orthorhombic Hg$_{3}$SeTe$_{2}$ in Imm2 by TPSS -> conventional cell volume 415.4 Å³, number of formula units Z 2, volume per atom 34.61 Å³
tetragonal Mn$_{4}$HfP$_{2}$ in P4$_{2}$/mnm by DFT-PBEsol -> conventional cell volume (14 atoms) 165.2 Å³, volume per atom 11.80 Å³
monoclinic Ca$_{3}$K$_{2}$I$_{8}$ in C2/m by r2SCAN+rVV10 -> conventional cell volume 1154 Å³, number of formula units Z 2
Co2Pt3 in I4/mmm by DFT-r2SCAN -> conventional cell volume (10 atoms) 137.5 Å³, volume per atom 13.75 Å³
In2AsSb in R-3m by DFT-PBEsol -> conventional cell volume (hexagonal axes) 300.5 Å³, number of atoms in the cell 12
MgCN2 in R-3m by optB88-vdW -> conventional cell volume (hexagonal axes) 131.6 Å³, number of atoms in the cell 12
monoclinic BiHSe$_{2}$O$_{6}$ in Cc by r2SCAN+D4 -> conventional cell volume 574.8 Å³, number of atoms in the cell 40
rhombohedral BiLuS$_{3}$ in R3c by DFT-HSE06 -> conventional cell volume (hexagonal axes, 30 atoms) 772.5 Å³
Kr in Fm-3m by PET-OMat-S+D3(BJ) (machine-learned potential) -> conventional cell volume (4 atoms) 207.7 Å³, volume per atom 51.94 Å³
tetragonal Ni$_{3}$FeLa$_{2}$As$_{4}$ in P-4m2 by DFT-r2SCAN -> conventional cell volume (Z = 1) 173.0 Å³
MoSSe in R3m by HSE06+D3 -> conventional cell volume (hexagonal axes, Z = 6) 339.7 Å³
monoclinic ordered GaP$_{0.375}$As$_{0.25}$Sb$_{0.375}$ in Pm by SevenNet-0 (machine-learned potential) -> conventional cell volume (16 atoms) 391.8 Å³
orthorhombic Ni$_{4}$CoYSi$_{3}$ in Cmcm by DFT-r2SCAN -> conventional cell volume (Z = 4) 480.2 Å³
K2PdH3 in Immm by DFT-r2SCAN -> conventional cell volume 203.2 Å³, number of atoms in the cell 12, volume per atom 16.93 Å³
orthorhombic niobium metal in Cccm by DFT-r2SCAN -> conventional cell volume (12 atoms) 221.9 Å³
orthorhombic tin carbide in Imm2 by rev-vdW-DF2 -> conventional cell volume (Z = 6) 214.4 Å³
monoclinic Ir$_{2}$BaSi$_{2}$ in P2$_{1}$/c by DFT-r2SCAN -> conventional cell volume 411.4 Å³, number of atoms in the cell 20
orthorhombic sodium niobium oxide in Amm2 by DFT-PBEsol -> conventional cell volume 123.2 Å³, number of formula units Z 2
MgZnAl in I4mm by DFT-PBEsol -> conventional cell volume (6 atoms) 102.4 Å³
rhombohedral ordered CdAl$_{0.5}$In$_{1.5}$Se$_{4}$ in R-3m by r2SCAN+rVV10 -> conventional cell volume (hexagonal axes) 1067 Å³, number of atoms in the cell 42
alpha-strontium aluminate by r2SCAN+D3(BJ) -> conventional cell volume (28 atoms) 378.7 Å³
monoclinic Al$_{2}$Y$_{5}$LaO$_{12}$ in Cm by DFT-r2SCAN -> conventional cell volume (Z = 2) 537.7 Å³
Ni2MnIn in Fm-3m by DFT-r2SCAN -> conventional cell volume 219.4 Å³, number of atoms in the cell 16
monoclinic Zr$_{2}$Hf$_{4}$C$_{3}$N$_{3}$ in Cm by DFT-PBE -> conventional cell volume (Z = 2) 296.4 Å³, volume per atom 12.35 Å³